Compound; Space group; Case; Method; Remark; Result
orthorhombic K2TaVO6; #38; -1.5% biaxial strain in the (001) plane; HSE06; -; calculated electronic band gap 3.4 eV
rhombohedral RbCaRhH6; #160; start: r²SCAN; G₀W₀@r2SCAN; -; "smallest direct energy gap from single-shot GW with r²SCAN orbitals and eigenvalues 5.39 eV; offset of the smallest direct gap above the band gap in G0W0 starting from r2SCAN 0.00 eV"
RbKMg2F6; P4/mmm; -2.4% biaxial strain in the (001) plane, other dimensions held; HSE06@PBE; -; calculated lowest direct band-gap energy E_dir 10.16 eV
tetragonal Na6AgO2Cl; #123; -; PBEsol; -; calculated minimum direct band gap 1.40 eV
GaIn3AsSb3 on InAs at +0% strain, cation first; -; -; VASP (PBE); positive if it keeps its carrier in the second material; "valence band discontinuity -0.548 eV; CB offset 0.382 eV"
K4Ta3NbO12; R-3m; compare: mixture; RPBE against the same mixture; -; RPBE formation energy with respect to the mixture of competing phases 6 meV atom⁻¹
tetragonal Na5BiMo4O16; #88; -; r2SCAN; -; "mass per unit volume 4.25 g/cc; decomposition energy ΔEd (compound minus competing phases) 1 meV atom⁻¹; cohesive energy 5.06 eV atom⁻¹"
orthorhombic CeZn6Al3; #65; -; r2SCAN; -; calculated electronic band gap 0.0 eV